- Be2Ge2P3Bi (C2): r²SCAN volume of the conventional unit cell (16 atoms) 315.0 Å³
- TiCrS2 (P-3m1): GGA-PBE (remark: doubtful) cell volume 61.03 Å³, number of formula units Z 1, volume per atom 15.26 Å³
- intermetallic CuAl5 (#59): GGA-PBEsol volume of the unit cell 184.5 Å³, number of formula units Z 2
- TaRhAu (I4mm): N12 unit cell volume (6 atoms) 96.90 Å³